Calculated properties

formula, symmetry, functional, remark, result
Pt₂S₄Se₄TiZr, No. 12, DFT (LDA), -, volume of the unit cell (24 atoms) 465.1 Å³; volume per atom 19.38 Å³
MnFe, Cmmm, PET-OMat-S (machine-learned potential), -, volume of the unit cell 134.1 Å³; number of formula units Z 6
WMnCoGa, I4/mmm, AM05, -, volume of the unit cell 196.0 Å³; number of formula units Z 4
Mg2InCr3S8, R-3m, DFT-r2SCAN, -, volume of the unit cell (hexagonal axes) 829.1 Å³; number of atoms in the cell 42
LaLuNb₂O₈, No. 82, DFT-HSE06, -, volume of the unit cell (24 atoms) 312.0 Å³
LiAg2Ge, Fm-3m, DFT-r2SCAN, -, volume of the unit cell (16 atoms) 257.2 Å³
Ga₂MgSb₂, No. 166, WC, -, "volume of the unit cell (hexagonal axes, Z = 3) 395.8 Å³"
CdAlH5, Immm, PET-MAD-S 1.6 (machine-learned potential), -, volume of the unit cell (14 atoms) 146.7 Å³
FeGaN₂, No. 122, DFT-r2SCAN, -, volume of the unit cell (Z = 4) 181.1 Å³; volume per atom 11.32 Å³
Ni₃Y₂, No. 64, DFT-r2SCAN, -, volume of the unit cell (Z = 4) 346.0 Å³
AlCsS₂, No. 15, DFT-r2SCAN, doubtful: two programs disagree under PBEsol, volume of the unit cell (16 atoms) 501.1 Å³
Pb4SiGe5, Cm, PET-OMat-S (machine-learned potential), -, volume of the unit cell 606.4 Å³; number of atoms in the cell 20
NbPt₁₄V, No. 2, DFT-r2SCAN, -, volume of the unit cell (16 atoms) 243.4 Å³
CuInSTe, No. 160, PET-OMat-S (machine-learned potential), -, volume of the unit cell (hexagonal axes) 321.0 Å³; number of atoms in the cell 12
Ga3Al4P6As, R3m, DFT-HSE06, -, "volume of the unit cell (hexagonal axes, 42 atoms) 867.6 Å³; volume per atom 20.66 Å³"
CaO₆RhSr₃, No. 167, DFT-r2SCAN, -, "volume of the unit cell (hexagonal axes, Z = 6) 934.6 Å³"